Cs2Pb2(CO3)TeF2 (P-6m2) by r2SCAN → energy of formation -1.81 eV/atom
Mo$_{13}$C$_{10}$ (Pmm2, no. 25), without spin polarization by r2SCAN → energy of formation -0.02 eV/atom
ordered WGe$_{0.5}$Si$_{1.5}$ (Amm2, no. 38) by r2SCAN → energy of formation -0.18 eV/atom
AgCuO$_2$ (P2/m, no. 10) by r2SCAN → energy of formation -0.47 eV/atom
La$_2$Cu$_2$AsO$_2$Te (P4mm, no. 99) by r2SCAN → energy of formation -2.01 eV/atom
Rh$_3$Sn$_2$Sb$_2$ (P2$_1$/c, no. 14) by r2SCAN → energy of formation -0.43 eV/atom
Rb$_2$CuAuCl$_2$Br$_4$ (I4/mmm, no. 139) by r2SCAN → energy of formation -1.21 eV/atom
Cs$_2$HgCl$_4$ (Pnma, no. 62) by r²SCAN+D4 → energy of formation -1.71 eV/atom